[r2SCAN+rVV10] Ba2AgAlS4 in P21/c, at 300 K: phonon thermal conductivity in the a direction inside one 100 nm grain = 0.77 W/(m K), lattice thermal conductivity κL of an individual 100 nm crystallite along the b axis = 0.59 W/(m K), lattice thermal conductivity κL of an individual 100 nm crystallite along the c axis = 0.67 W/(m K)
[r2SCAN] LaY₂Mg₃Ir₂Pd in Amm2, no. 38: mean atomic volume = 21.4 A^3/atom
[r2SCAN] Sc₃IrO₆ in R-3, no. 148: conduction-band effective mass parallel to the ab plane = 3.4 mₑ, effective electron mass in the c direction = 5.1 mₑ
[r2SCAN] GdOs2CP in Cmcm: phonon cutoff frequency = 972 cm^-1, mean phonon frequency = 265 cm^-1, Debye temperature from the mean phonon frequency = 508 K, largest phonon band gap = 455 cm^-1, vibrational zero-point energy = 49.3 meV/atom, specific heat at constant volume at 298 K = 0.182 J/g·K
[r2SCAN+rVV10] RaCaCl₄ in P2/c, no. 13: average electron effective mass = 0.42 mₑ
[r2SCAN+SOC] Ga₃AsTe₂Se in Cm, no. 8 (remark: The undoped crystal's own electrons and holes change the coefficient by 10 μV/K or more up to 10¹⁸ per cm³ at 900 K, and the second set's often at heavier doping and lower temperature too. Those values hang on the gap, and on giving electrons and holes the same relaxation time. r2SCAN usually makes a gap too narrow. HSE06 gives these bands a gap of 1.31 eV): S (undoped, 600 K) = -454 uV/K, S (undoped, 900 K) = -354 uV/K
[r2SCAN] CaPt₅B₂ in Immm, no. 71: unscreened free-electron (Drude) plasma energy = 4.71 eV, minimum principal-axis bare plasma energy ħω_p,min = 4.06 eV, lowest plasmon frequency = 14.78 eV, plasmonic quality factor −ε1/ε2 at 633 nm = 0.06, αs (opaque sample) = 42 %, visible light transmittance of a 10 nm film = 19 %
[r2SCAN] TaAg₂ in P6/mmm, no. 191: lattice constant a = 4.674 Å, c = 2.702 Å, ρ_calc = 12.88 g/cm³, mean nearest-neighbour distance = 2.700 Å, avg. distance from Ta to its 14 NNs = 2.973 Å
[PBEsol] InAl3N2As2 in P3m1: min. optical phonon freq. at Γ (imag. as negative) = 47.37 cm^-1
[r2SCAN+rVV10 shifted to the HSE06 gap] CH₃CsN₂O in P2₁2₁2₁, no. 19: photon energy at which the direct absorption coefficient reaches 1 μm⁻¹ = 6.13 eV, calculated absorption onset relative to the band gap = 0.31 eV, photon energy at which the direct absorption coefficient reaches 10 μm⁻¹ = 6.44 eV, absorption coefficient at 589 nm from direct transitions = 0.00 per μm, theoretical maximum power conversion efficiency of a 0.5 μm thick solar cell from direct absorption = 0.0 %
[r2SCAN] Sr₂Mg₃ in Fdd2, no. 43: imaginary part of the interband dielectric function at 3 eV = 3.5, imaginary part of the interband dielectric function at 5 eV = 1.9
[PET-OMat-S (machine-learned potential)] MgSn₄Se₅ in R-3m, no. 166, +0.5% biaxial strain in the (0001) plane: min. optical phonon freq. at Γ (imag. as negative) = 21.48 cm^-1
[DD-RSH-CAM] RbLiBr2 in Immm, at 3 GPa: calculated band gap Eg = 7.38 eV
[HSE06] wurtzite ZnO in P63mc, Sn on Zn's site next to interstitial H: defect magnetic moment μ in the q = +1 state = 0 μB
[r2SCAN] Re₆Mn₂₃ in Fmm2, no. 42: maximum on-site magnetic moment = 3.75 μB, saturation magnetic polarisation Js = 0.00 T, magnitude of the spin polarization at the Fermi level = 0.00 %
[r2SCAN] BaRh₄Si₄ in I4/m, no. 87: density of electronic states at εF = 0.36 per eV per atom